Calculated properties

crystal & space group & system & method & remark & result \\
\hline
layered hexagonal MgMoN$_2$ & - & -1% strain applied along the [0001] axis & PET-OMat-S (machine-learned potential) & - & energy relative to the unstrained cell 1.350 meV/atom; uniaxial stress, positive in tension -4.610 GPa \\
V2RhPd & P4/mmm & - & r2SCAN & - & wavelength (dip in reflectance) 510 nm; reflectance (dip in reflectance) 59 % \\
Fe$_3$Al$_2$Si$_4$ & Cmcm & - & r2SCAN & - & field gradient Vzz (Al) 1.07 ×10²¹ V/m²; field gradient's asymmetry (Al) 0.93; quadrupole coupling size (Al) 3.81 MHz; highest NQR line (Al) 1.02 MHz \\
Ag$_7$In$_3$ & C2/m & - & SevenNet-0 (machine-learned potential) & - & energy of formation -0.05 eV per atom \\
Ba$_3$LaInO$_6$ & R$\bar{3}$c & for T = 300 K & r2SCAN & - & lattice thermal conductivity within one 100 nm grain (a) 2.0 W/(m K); lattice thermal conductivity within one 100 nm grain (b) 2.0 W/(m K); lattice thermal conductivity within one 100 nm grain (c) 3.8 W/(m K) \\
GeSeS & P2$_1$/c & temperature: 300, mass of: Se, mass: 127.6 & Boltzmann equation in r2SCAN+D4, with Se's mass set to 127.6 & - & mean lattice thermal conductivity at 300 K by the Boltzmann equation in r2SCAN, with one element's mass changed 2.17 W/(m K); lattice thermal conductivity in its best direction at 300 K by the Boltzmann equation in r2SCAN, with one element's mass changed 3.63 W/(m K); lattice thermal conductivity in its worst direction at 300 K by the Boltzmann equation in r2SCAN, with one element's mass changed 0.85 W/(m K); ratio of the best direction's lattice thermal conductivity to the worst's at 300 K by the Boltzmann equation in r2SCAN, with one element's mass changed 4.29; mean lattice thermal conductivity with one isotope of each element at 300 K by the Boltzmann equation in r2SCAN, with one element's mass changed 2.26 W/(m K); mean width of the phonons, as a share of their frequency, at 300 K by the Boltzmann equation in r2SCAN, with one element's mass changed 0.90 % \\
La$_2$Sb/AlGaAs$_2$(001) metal-semiconductor junction & - & - & r2SCAN & - & interface energy -1.28 J/m² \\
Rh$_3$B & Imm2 & - & r2SCAN & - & width of hyperbolic range 0.00 eV; mean interband ε2 from 800 to 2500 nm 71 \\
monolayer antimonene on CoSi2(110) & - & - & r2SCAN+rVV10 & the sheet didn't stay whole & unrelaxed work of separation 1.41 J/m²; spacing 2.37 Å; work function of the contact 5.01 eV; change of vacuum level on adding the sheet -0.557 eV \\
EuCu$_4$Al$_8$ & I4/mmm & - & r2SCAN+U & - & mean spins with what they induce (Eu) 7.05 μB \\
Cu$_3$VTe$_2$Se$_2$ & Cmm2 & mobile electrons & r2SCAN with spin–orbit coupling & The undoped crystal's own electrons and holes change the coefficient by 10 μV/K or more up to 10¹⁸ per cm³ at 600 K and up to 10²⁰ at 900 K, and the second set's often at heavier doping and lower temperature too. Those values, of which some even have their sign reversed, hang on the gap, and on giving electrons and holes the same relaxation time. r2SCAN usually makes a gap too narrow & highest power factor over relaxation time (300 K) 16 ×10¹⁰ W/(m K² s); highest power factor over relaxation time (600 K) 32 ×10¹⁰ W/(m K² s); highest power factor over relaxation time (900 K) 40 ×10¹⁰ W/(m K² s) \\
NdGa$_6$ & P4/nbm & - & r2SCAN & - & unscreened plasma energy of free electrons 4.19 eV; least unscreened plasma energy over polarisations 2.50 eV; lowest plasmon 13.97 eV; sunlight absorbed by an opaque piece 36 %; daylight through a 10 nm film 12 %; width of hyperbolic range 0.00 eV \\
Ba(NO$_3$)Cl & Pnma & - & r2SCAN & - & rms displacement at 298 K (Cl, a) 0.129 Å; rms displacement at 298 K (Cl, b) 0.118 Å; rms displacement at 298 K (Cl, c) 0.128 Å; rms displacement at 298 K (O, a) 0.152 Å; rms displacement at 298 K (O, b) 0.149 Å; rms displacement at 298 K (O, c) 0.164 Å \\
Sr$_3$P$_2$O$_8$(0001) [R$\bar{3}$m]/GaN(10$\bar{1}$0) [P6$_3$mc] interface & - & - & r2SCAN+rVV10 & - & work of separation 0.83 J/m²; shortest distance across 2.09 Å; interface dipole -2.82 eV \\
Sr$_2$YAlTe$_5$ & Cmc2$_1$ & Zr$_\text{Y}$ & HSE06 & further charges may be stable & transition level above valence band (+1/0) 1.22 eV; transition level below conduction band (+1/0) 0.55 eV \\
Ni2AlZr2N5 & R3m & - & r2SCAN & the magnetic order is undecided & net moment 0.40 μB per atom \\